{"formula": "NaCl-type HgSe", "xc": "hybrid DFT (HSE06)", "unit cell volume [Å³]": 188.2, "number of formula units Z": 4}